DFT results

Q: What does MS2 give for O2 P2 Se1 in I4/mmm, #139?
A: The unit cell volume (Z = 2) is 123.8 Å³ and the volume per atom is 12.38 Å³.

Q: What does PBE+U give for Ag1 Cu3 O2 in R3̄m, #166 (remark: doubtful: it relaxed to a cell whose proportions differ from the given one's by over 8%)?
A: The cell volume (hexagonal axes, 18 atoms) is 268.5 Å³.

Q: What does DFT-PBEsol give for BeCo2Ge in Fm-3m?
A: The unit cell volume is 160.2 Å³ and the number of atoms in the cell is 16.

Task: estimate the PET-OMat-S (machine-learned potential) result for Al3 Cu2 Ti1 in P4/mmm, #123.
Answer: unit cell volume (Z = 1) 85.13 Å³

Task: estimate the r²SCAN+rVV10 result for yttrium monocarbide in Cmc2₁, #36.
Answer: unit-cell volume (24 atoms) 402.2 Å³ and volume per atom 16.76 Å³

Q: What does r²SCAN+rVV10 give for Mg1 Se1 Sn1 Te1 in P6₃mc, #186?
A: The cell volume V (8 atoms) is 249.7 Å³.

Q: What does r²SCAN+rVV10 give for Ag2CdSiS4 in I-4?
A: The unit-cell volume is 351.7 Å³ and the number of atoms in the cell is 16.

Task: estimate the PET-OMAD-S (machine-learned potential) result for Al3 As4 In3 Sb2 in Cm, #8.
Answer: cell volume 658.9 Å³ and number of formula units Z 2